DFT results

According to MACE-MPA-0 (machine-learned potential), Mg4Zn3CdSe8 (C2) has a cell volume V of 838.2 Å³ and a number of formula units Z of 2. According to r2SCAN+rVV10, BaZn (P63/mmc) has a cell volume V of 311.9 Å³ and a number of formula units Z of 4. According to vdW-DF3-opt2, hexagonal LaRhP (P6_3/mmc, no. 194) has a cell volume V of 122.5 Å³ and a number of atoms in the cell of 6. According to r2SCAN+D3(BJ)-ATM, thortveitite-type yttrium disilicate has a cell volume V (22 atoms) of 285.1 Å³ and a volume per atom of 12.96 Å³. At the r²SCAN level, rhombohedral Sr3NdNi4 (R-3m, no. 166) shows a cell volume V (hexagonal axes, Z = 3) of 663.1 Å³. At the DFT-LDA level, monoclinic NaGaAs (C2/m, no. 12) shows a cell volume V of 250.9 Å³ and a number of formula units Z of 4. At the HSE level, Ir2InGa (P4/mmm) shows a cell volume V of 60.85 Å³, a number of formula units Z of 1 and a volume per atom of 15.21 Å³. According to SevenNet-l3i5 (machine-learned potential), polar orthorhombic hafnium oxide (Pca2_1, no. 29) has a cell volume V of 135.3 Å³ and a number of atoms in the cell of 12.